Simulation summary

Calculations on YNi₅Sb₃ (Cmcm, #63) with DFT-r2SCAN yield a plasma frequency of 3.29 eV, a √⟨v_F²⟩ of 3.49 ×10⁵ m/s, a ρ0λ product of 17.3 ×10⁻¹⁶ Ω m², a minimum plasma frequency of 2.22 eV, a maximum plasma frequency of 4.15 eV and a ρ0λ along the best axis of 10.7 ×10⁻¹⁶ Ω m².
With r²SCAN+rVV10, we obtain for Ca12Bi4N3S (Im-3m) a Fermi-level DOS projected onto Ca 3d orbitals (per eV per Ca atom) of 0.19, a Fermi-level DOS projected onto Bi 6s orbitals (per eV per Bi atom) of 0.020, a Fermi-level DOS projected onto Bi 6p orbitals (per eV per Bi atom) of 0.024, a Fermi-level DOS projected onto N 2p orbitals (per eV per N atom) of 0.004 and a Fermi-level DOS projected onto S 3p orbitals (per eV per S atom) of 0.002.
Calculations on β-PbO2 (P42/mnm) with r²SCAN + spin-orbit coupling (remark: The undoped crystal's own electrons and holes change the coefficient by 10 μV/K or more up to 10²⁰ per cm³ at 300 K, up to 10²¹ at 600 K and up to 10²¹ at 900 K, and the second set's often at heavier doping and lower temperature too. Those values, of which some even have their sign reversed, hang on the overlap, and on giving electrons and holes the same relaxation time. r2SCAN can close a real gap) yield a S (undoped, τ ∝ 1/DOS, 300 K) of -166 μV K⁻¹, a S (undoped, τ ∝ 1/DOS, 600 K) of -97 μV K⁻¹ and a S (undoped, τ ∝ 1/DOS, 900 K) of -66 μV K⁻¹.
With DFT-r2SCAN, we obtain for Y2Ir3Ge (R-3m) a 4p orbital population per Ge atom (occupied states) of 2.8 and a germanium 4p band centre (filled states only, Fermi level at zero) of -4.42 eV.
With DFT-r2SCAN, we obtain for Ru₅AuGa₆ (Immm, #71) a Fermi-level DOS including spin-orbit effects of 0.29 per eV per atom.
With r²SCAN+rVV10, we obtain for TlPb₂LaS₄ (P2/m, #10) an electron band mass of 0.66 m₀.
With DFT-PBEsol, we obtain for Ba₂Al₄Si₃Ge (P4̄m2, #115) a bulk resistivity at room temperature of 20.9 μΩ·cm.
With DFT-r2SCAN, we obtain for a Lu-on-Sc substitution (Lu_Sc) in Sc₃C₂ (R3̄c, #167) (1 in 18) (remark: doubtful: the cells may differ in a second way, such as a distortion that only some of them made, so their differences needn't come from the stated change) a D(E) averaged from about 0.4 eV below to about 0.4 eV above EF of 0.592 states/eV per atom.